First-principles data

| Formula | Symmetry | System | Theory | Result |
|---|---|---|---|---|
| PdFeTi2Sb2 | I-42d, #122 | - | r2SCAN meta-GGA | K/G 1.72; longitudinal sound velocity 4.98 km s⁻¹; shear wave velocity 2.85 km s⁻¹; vm 3.17 km s⁻¹; θ_Debye 358 K; amorphous limit of the lattice thermal conductivity 0.86 W m-1 K-1 |
| Mg3PdCu2In3 | P-62m | - | r2SCAN meta-GGA | 5p-projected electron count per In site in the occupied bands 2.8; In 5p-band center vs. EF (occupied states) -3.24 eV |
| CuBiO2 | P21/m, #11 | at T = 600 K | r2SCAN+rVV10 | κL,a 2.9 W m-1 K-1; κL,b 3.3 W m-1 K-1; lattice thermal conductivity along the c axis 2.0 W m-1 K-1 |
| ZrLaN2 | R-3m, #166 | - | MACE-MPA-0 (machine-learned potential) | lowest ω_opt(Γ) (< 0 if imaginary) 114.9 cm-1 |